Ta4WPd3Se (space group P4/nmm, no. 129) by r2SCAN, with independent particles => thin-film extinction coefficient (k) at λ = 248 nm 2.74, refractive index n of the film at 248 nm 2.53
Ba2Sn (space group Pnma, no. 62) by r2SCAN with the gap of HSE06, with independent particles => thin-film extinction coefficient (k) at λ = 248 nm 1.72, refractive index n of the film at 248 nm 1.07
SnWO4 (stannous tungstate) (space group Pnna, no. 52) by r2SCAN with the gap of HSE06, with independent particles => thin-film extinction coefficient (k) at λ = 248 nm 0.61, refractive index n of the film at 248 nm 2.58
PtPHSe (space group Pc) by r2SCAN with the gap of HSE06, with independent particles => thin-film extinction coefficient (k) at λ = 248 nm 1.99, refractive index n of the film at 248 nm 2.93